| Formula | Space group | System | Theory | Surface IP [eV] | expt. |
|---|---|---|---|---|---|
| jimboite (manganese orthoborate) | - | (011) slab, outermost layer O, subsurface MnO, from the bulk band edges | HSE06 | 5.80 | - |
| MgGeTeO6 | P-31c | (0001) surface | r2SCAN | 7.00 | - |
| (100) ScSbO₄ surface | I4̄m2 | - | r2SCAN | 6.96 | - |
| GdCuO2 | R-3m | (01-15) surface, ending in half a plane of Cu over GdO2, from the bulk band edges | HSE06 | 5.10 | - |
| (110) Rb₂NaMoF₆ surface | Fm3̄m | outermost layer 2 F, subsurface Rb₂NaMoF₂, from the bulk band edges | HSE06 | 5.59 | - |
| (010) copper indium sulfide surface | Pna2₁ | outermost layer S, subsurface CuIn, from the bulk band edges | r2SCAN | 5.21 | CuInS2 (I-42d): surface ionisation energy 5.05 eV |
| (110) ScRhZn₄ surface | F4̄3m | outermost layer a half-occupied layer of Zn, subsurface ScRhZn₂, from the bulk band edges | HSE06 | 3.81 | - |
| (100) KNa₂BN₂ surface | I4/mmm | outermost layer KNa₂BN₂, subsurface KNa₂BN₂, from the bulk band edges | r2SCAN | 2.39 | - |